r2SCAN+rVV10 predicts that HgCd$_2$S$_3$ in No. 9 has a percentage change in lattice constant a for a volume change of 1% of 0.33, a percentage b-axis strain at 1% volumetric strain of 0.34 and a linear strain along c (%) per 1% increase in volume of 0.33.